Task: estimate the r2SCAN meta-GGA result for BaRu₂O₈ [C2/m, No. 12].
Answer: elastic constant (C46) 0.9 GPa

Q: What does r²SCAN+U give for NiP4O12 [C2/c]?
A: The elastic constant (C11) is 62.8 GPa, the elastic constant (C12) is 38.5 GPa, the elastic constant (C13) is 9.6 GPa, the elastic constant (C22) is 94.0 GPa, the elastic constant (C23) is 41.2 GPa and the elastic constant (C33) is 73.2 GPa.

Task: estimate the r2SCAN meta-GGA result for HfTiCN [R3m, No. 160].
Answer: elastic constant (C11) 525 GPa, elastic constant (C12) 132 GPa, elastic constant (C13) 137 GPa, elastic constant (C33) 513 GPa, elastic constant (C44) 197 GPa and elastic constant (C14) 0.4 GPa

Task: estimate the r²SCAN+rVV10 result for BaLaTe₄ [C2/m, No. 12].
Answer: elastic constant (C46) -2.0 GPa

Task: estimate the r2SCAN meta-GGA result for MgTe6O13 [R-3].
Answer: elastic constant (C15) -6.4 GPa

Task: estimate the r2SCAN meta-GGA result for La₂Rh₃Si [R3̄m, No. 166].
Answer: elastic constant (C11) 213 GPa, elastic constant (C12) 69.6 GPa, elastic constant (C13) 97.4 GPa, elastic constant (C33) 264 GPa, elastic constant (C44) 15.1 GPa and elastic constant (C14) -1.8 GPa

Task: estimate the r2SCAN meta-GGA result for Co2Ni5 [C2/c].
Answer: elastic constant (C11) 322 GPa, elastic constant (C12) 146 GPa, elastic constant (C13) 200 GPa, elastic constant (C22) 365 GPa, elastic constant (C23) 145 GPa and elastic constant (C33) 324 GPa

Task: estimate the r2SCAN meta-GGA result for LiO₂ [Pbca, No. 61].
Answer: elastic constant (C11) 106 GPa, elastic constant (C12) 28.2 GPa, elastic constant (C13) 23.9 GPa, elastic constant (C22) 126 GPa, elastic constant (C23) 22.0 GPa and elastic constant (C33) 49.8 GPa